thallium manganese trifluoride in Pm-3m, uniaxially strained by +2% along [001], zero transverse strain
functional: B3PW91
magnetization M: 0.00 Bohr magnetons per atom

CdHgMg2Bi2Na6O12 in P2
functional: r2SCAN
magnetization M: 0.00 Bohr magnetons per atom